Calculated properties

Calculations on substitutional Ca on the Y site neighboring substitutional Ca on the Y site in cubic Y₂O₃ with hybrid DFT (HSE06) (remark: the host may rearrange around Ca_Y–Ca_Y(+1); the host may rearrange around Ca_Y(+1)) yield an E_bind for Ca_{Y}⁰ + Ca_{Y}⁺ -> (Ca_{Y}-Ca_{Y})⁺ (positive means attraction) of 0.70 eV. With hybrid DFT (HSE06), we obtain for Sr on Hf's site next to W on Hf's site in HfZrO4 (space group Pc) (an ordered alloy) (remark: some electrons of Sr_Hf–W_Hf(-6) may be the host's own; Sr_Hf–W_Hf(-6) may not be converged; some electrons of W_Hf(-4) may be the host's own) an E_bind for Sr_{Hf}²⁻ + W_{Hf}⁴⁻ -> (Sr_{Hf}-W_{Hf})⁶⁻ (positive means attraction) of -0.58 eV. Calculations on substitutional Mg on the Al site neighboring substitutional Mg on the Al site in wurtzite AlN with PBE0 yield an E_bind for Mg_{Al}⁰ + Mg_{Al}⁰ -> (Mg_{Al}-Mg_{Al})⁰ (positive means attraction) of 0.13 eV, an E_bind for Mg_{Al}⁻ + Mg_{Al}⁰ -> (Mg_{Al}-Mg_{Al})⁻ (positive means attraction) of 0.29 eV and an E_bind for Mg_{Al}⁻ + Mg_{Al}⁻ -> (Mg_{Al}-Mg_{Al})²⁻ (positive means attraction) of -0.62 eV. Calculations on substitutional C on the Si site neighboring substitutional Mg on the Si site in alpha-quartz SiO₂ with hybrid DFT (HSE06) (remark: C_Si–Mg_Si(+2) can rearrange into a lower defect; the host may rearrange around C_Si–Mg_Si(+2); C_Si–Mg_Si can rearrange into a lower defect; the host may rearrange around Mg_Si(+1); a lower state of Mg_Si(+1) may be missing) yield an E_bind for C_{Si}⁺ + Mg_{Si}⁺ -> (C_{Si}-Mg_{Si})²⁺ (positive means attraction) of 1.28 eV. Calculations on substitutional F on the N site neighboring substitutional F on the N site in wurtzite GaN with hybrid DFT (HSE06) yield an E_bind for F_{N}²⁺ + F_{N}²⁺ -> (F_{N}-F_{N})⁴⁺ (positive means attraction) of -1.74 eV, an E_bind for F_{N}⁰ + F_{N}²⁺ -> (F_{N}-F_{N})²⁺ (positive means attraction) of 1.01 eV and an E_bind for F_{N}⁰ + F_{N}⁰ -> (F_{N}-F_{N})⁰ (positive means attraction) of 1.22 eV. With hybrid DFT (HSE06), we obtain for B on Si's site next to a vacancy of Ge in zinc-blende SiGe (space group F-43m) (an ordered alloy) (remark: B_Si–v_Ge(0) can rearrange into a lower defect; B_Si(-1) can rearrange into a lower defect; v_Ge(0) can rearrange into a lower defect) an E_bind for Fermi energy at the valence band edge (positive means attraction) of 0.61 eV and an E_bind for neutral defects (positive means attraction) of 0.61 eV. With hybrid DFT (HSE06), we obtain for Zr on Hf's site next to interstitial O in monoclinic HfO2 (space group P21/c) an E_bind for Zr_{Hf}⁰ + Oᵢ²⁺ -> (Zr_{Hf}-Oᵢ)²⁺ (positive means attraction) of 0.04 eV, an E_bind for Zr_{Hf}⁰ + Oᵢ⁰ -> (Zr_{Hf}-Oᵢ)⁰ (positive means attraction) of 0.06 eV and an E_bind for Zr_{Hf}⁰ + Oᵢ²⁻ -> (Zr_{Hf}-Oᵢ)²⁻ (positive means attraction) of 0.07 eV. Calculations on substitutional Cl on the O site neighboring substitutional Ge on the Al site in alpha-Al₂O₃ with hybrid DFT (HSE06) (remark: the host may rearrange around Cl_O(-1); some electrons of Ge_Al(-3) may be the host's own) yield an E_bind for Fermi energy at the conduction band edge (positive means attraction) of 1.58 eV.